Computed values

Task: estimate the LDA result for NaCl-type lanthanum bismuthide.
Answer: conventional cell volume 274.9 Å³ and number of formula units Z 4

Task: estimate the r2SCAN result for Ti3Ru2PtFe3Al3 (Imm2).
Answer: conventional cell volume (Z = 2) 315.7 Å³

Q: What does r²SCAN+rVV10 give for HgGeTe2 (R-3m)?
A: The conventional cell volume (hexagonal axes, Z = 3) is 320.5 Å³ and the volume per atom is 26.71 Å³.

Q: What does r2SCAN give for CaNi3Al2 (P6/mmm)?
A: The conventional cell volume is 89.28 Å³, the number of formula units Z is 1 and the volume per atom is 14.88 Å³.

Q: What does HSE06 give for Bi2Sb4O8S (P-1)?
A: The conventional cell volume is 325.5 Å³, the number of formula units Z is 1 and the volume per atom is 21.70 Å³.

Task: estimate the PBE result for Ca3NSb (Pm-3m).
Answer: conventional cell volume 115.4 Å³ and number of formula units Z 1

Task: estimate the PET-OMat-S (machine-learned potential) result for Y3IrAg2 (P-3m1).
Answer: conventional cell volume (Z = 1) 135.2 Å³ and volume per atom 22.54 Å³

Q: What does PBE+U give for RbNiGe3O8 (C2)?
A: The conventional cell volume (Z = 4) is 885.6 Å³.

Task: estimate the HSE06 result for Cu2BeSiSeS3 (Pc).
Answer: conventional cell volume 281.4 Å³ and number of atoms in the cell 16

Q: What does r²SCAN+rVV10 give for tungsten disulfide (P31m)?
A: The conventional cell volume (Z = 3) is 166.7 Å³ and the volume per atom is 18.52 Å³.

Task: estimate the PBEsol result for Mn2OS (P2_1/m).
Answer: conventional cell volume 105.4 Å³ and number of formula units Z 2

Q: What does r2SCAN give for ScTa(AsO4)2(SO4) (Cc)?
A: The conventional cell volume (68 atoms) is 1060 Å³ and the volume per atom is 15.59 Å³.

Q: What does r²SCAN+rVV10 give for C16H12O4Sn (P-421c)?
A: The conventional cell volume (66 atoms) is 718.7 Å³.

Task: estimate the r2SCAN result for V5CrGa3N3 (P31m).
Answer: conventional cell volume (24 atoms) 277.9 Å³

Task: estimate the MACE-MPA-0 (machine-learned potential) result for B2 ZnY.
Answer: conventional cell volume 45.73 Å³ and number of formula units Z 1

Task: estimate the LDA result for galena (PbS) (Fm-3m).
Answer: conventional cell volume (Z = 4) 198.8 Å³ and volume per atom 24.85 Å³